First-principles data

crystal, symmetry, functional, mean electronic relative permittivity, long-wavelength refractive index (mean over directions)
WMo3O12, P1, DFT-PBEsol, 6.039, 2.457